First-principles data

P4/mbm V3B2(110) on R-3 Te4O9(0001) by r2SCAN+rVV10 (remark: this method failed a lab check: work of separation) → interface separation energy 3.77 J/m^2